First-principles data

- C₁₈H₁₀F₈N₂O₂ (#15): r2SCAN+rVV10 2p-projected electron count per N site in the occupied bands 3.5, centroid of the occupied N 2p PDOS (E_VBM = 0) -5.09 eV, 2p-projected electron count per F site in the occupied bands 5.3, centroid of the occupied F 2p PDOS (E_VBM = 0) -6.08 eV
- CaZrAu₂Ga₂ (#187): r2SCAN 4d-projected electron count per Zr site in the occupied bands 3.1, Zr 4d-band center vs. EF (occupied states) -2.57 eV, 5d-projected electron count per Au site in the occupied bands 9.6, Au 5d-band center vs. EF (occupied states) -5.25 eV, 4s-projected electron count per Ga site in the occupied bands 1.3, Ga 4s-band center vs. EF (occupied states) -6.84 eV